Simulation summary

| Compound | Space group | Case | Theory | Remark | Result |
|---|---|---|---|---|---|
| In4TiSc3 | I4/mmm, tetragonal | - | optB88-vdW | - | density of states within about 0.2 eV of the Fermi level 0.848 states/eV per atom; spin polarisation near the Fermi level -12.74 %; largest spin moment on one atom 0.984 μB |
| MoPt3 | Pmmn | - | HISS | - | density of states within about 0.2 eV of the Fermi level 0.488 states/eV per atom |
| Ca3Sr2Rb | P4/mmm, tetragonal | - | DFT-PBEsol | - | density of states within about 0.2 eV of the Fermi level 1.096 states/eV per atom; shear modulus (Hill average) 6.22 GPa; Young's modulus (Hill average) 15.75 GPa; elastic constant C11 25.00 GPa; elastic constant C12 -0.31 GPa; elastic constant C13 8.83 GPa |
| W2Co2NiRh | C2 | +0.8% biaxial strain in the (001) plane | hybrid DFT (HSE06) | - | density of states within about 0.2 eV of the Fermi level 0.543 states/eV per atom; energy relative to the unstrained cell 2.844 meV/atom; mean in-plane stress, positive in tension 4.403 GPa |
| Cr2AlB | P63/mmc | -0.8% uniaxial strain along [11-20] | hybrid DFT (HSE06) | - | density of states within about 0.2 eV of the Fermi level 0.175 states/eV per atom; energy relative to the unstrained cell -0.011 meV/atom; uniaxial stress, positive in tension -0.785 GPa |
| Nb2MoCo | P4/mmm | (110) surface, 8.9 Å film | DFT-PBEsol | - | density of states within about 0.2 eV of the Fermi level 0.842 states/eV per atom; spin polarisation near the Fermi level 0.78 %; largest spin moment on one atom 0.878 μB |
| PtRu6Ta5 | Immm, orthorhombic | (001)-oriented surface, 12.7 Å thick | DFT-PBEsol | - | density of states within about 0.2 eV of the Fermi level 0.665 states/eV per atom |
| Sc3C2 | P-3m1, trigonal | - | hybrid DFT (HSE06) | - | density of states within about 0.2 eV of the Fermi level 0.217 states/eV per atom |
| Ni3Pd3Fe2 | Pmmm, orthorhombic | - | DFT-PBEsol | - | density of states within about 0.2 eV of the Fermi level 0.803 states/eV per atom; spin polarisation near the Fermi level -61.61 %; shear modulus (Hill average) 91.04 GPa; Young's modulus (Hill average) 238.5 GPa; largest spin moment on one atom 3.067 μB; magnetocrystalline anisotropy (positive for an easy axis) 0.017 meV/atom |
| Cd2PbSeTe2 | P3m1, trigonal | - | DFT (LDA) | - | density of states within about 0.2 eV of the Fermi level 0.148 states/eV per atom |
| MoWGe2Si2 | Amm2, orthorhombic | - | DFT-PBEsol | - | density of states within about 0.2 eV of the Fermi level 0.139 states/eV per atom |
| Ag2Zr2Ca | I4/mmm, tetragonal | at the lattice parameters of CaZr2Pt2 | r2SCAN+SOC | - | density of states within about 0.2 eV of the Fermi level 1.318 states/eV per atom |
| Cd5Al3 | P4/mmm | - | DFT (r2SCAN) | - | density of states within about 0.2 eV of the Fermi level 0.314 states/eV per atom |
| LaCu2NaSb2 | P-3m1, trigonal | - | optB88-vdW | - | density of states within about 0.2 eV of the Fermi level 0.128 states/eV per atom |
| Al3Zr2 | Fdd2, orthorhombic | (001)-plane biaxial strain: -3% | LAK | - | density of states within about 0.2 eV of the Fermi level 0.487 states/eV per atom; energy relative to the unstrained cell 27.99 meV/atom; mean in-plane stress, positive in tension -8.196 GPa |
| GaRu2YSi | I4mm, tetragonal | - | MS2 | - | density of states within about 0.2 eV of the Fermi level 0.434 states/eV per atom |
| CuAgCd | I4mm, tetragonal | - | SOGGA | - | density of states within about 0.2 eV of the Fermi level 0.267 states/eV per atom |
| BaPtGa3 | - | (100) film, about 11 Å thick, with In for the outermost Ga | hybrid DFT (HSE06) | - | density of states within about 0.2 eV of the Fermi level 0.458 states/eV per atom |
| Pt2BaAs | I-42d, tetragonal | external pressure of 0.5 GPa | DFT (r2SCAN) | doubtful | density of states within about 0.2 eV of the Fermi level 0.273 states/eV per atom |
| ZrScP | P4/nmm, tetragonal | at the lattice parameters of ScTiP | MS-PBEl | - | density of states within about 0.2 eV of the Fermi level 0.752 states/eV per atom |
| HfMoW2Si4 | Pmmm | - | hybrid DFT (HSE06) | - | density of states within about 0.2 eV of the Fermi level 0.438 states/eV per atom |
| InZn2Nb | P4/mmm, tetragonal | at the lattice parameters of NbZn2Al | MS-B86bl | - | density of states within about 0.2 eV of the Fermi level 0.207 states/eV per atom; mean Fermi velocity 7.737 10⁵ m/s |
| HfZr2In | P4/mmm | - | DFT (LDA) | - | density of states within about 0.2 eV of the Fermi level 0.731 states/eV per atom |
| Cu2MgS2Se | I-4m2, tetragonal | - | WC | - | density of states within about 0.2 eV of the Fermi level 0.615 states/eV per atom |
| MoReS4 | Amm2, orthorhombic | - | r2SCAN+D3(BJ) | - | density of states within about 0.2 eV of the Fermi level 0.505 states/eV per atom |
| WIr | Cmmm | on the lattice of VIr | HISS+SOC | - | density of states within about 0.2 eV of the Fermi level 0.474 states/eV per atom; mean Fermi velocity 4.831 10⁵ m/s |
| Fe2Pd5 | C2/c | (001) surface, 3.5 Å film | DFT (r2SCAN) | - | density of states within about 0.2 eV of the Fermi level 0.791 states/eV per atom; spin polarisation near the Fermi level -46.31 %; largest spin moment on one atom 3.444 μB |
| FeCo3Al2 | P4/mmm | -0.5% uniaxial strain along [001] | DFT-PBEsol | - | density of states within about 0.2 eV of the Fermi level 0.410 states/eV per atom; largest spin moment on one atom 2.765 μB; magnetocrystalline anisotropy (positive for an easy axis) 0.024 meV/atom; magnetocrystalline anisotropy per volume (positive for an easy axis) 0.350 MJ/m³; orbital moment of the most magnetic element 0.050 μB; energy relative to the unstrained cell 0.212 meV/atom |
| GaTiB | P-6m2, hexagonal | (0001)-plane biaxial strain: +1% | optB88-vdW | - | density of states within about 0.2 eV of the Fermi level 0.182 states/eV per atom; mean Fermi velocity 2.977 10⁵ m/s; energy relative to the unstrained cell 3.132 meV/atom; mean in-plane stress, positive in tension 4.026 GPa |
| Al4Ag | R-3m, rhombohedral | -2% [11-20] uniaxial strain | DFT (r2SCAN) | - | density of states within about 0.2 eV of the Fermi level 0.298 states/eV per atom; energy relative to the unstrained cell 1.878 meV/atom; uniaxial stress, positive in tension -1.979 GPa |
| WCaF6 | Fm-3m, cubic | - | TM | - | density of states within about 0.2 eV of the Fermi level 1.845 states/eV per atom |
| Al2Co5Ti3 | P4/mmm, tetragonal | - | DFT (r2SCAN) | - | density of states within about 0.2 eV of the Fermi level 0.354 states/eV per atom; spin polarisation near the Fermi level 80.37 %; largest spin moment on one atom 1.308 μB |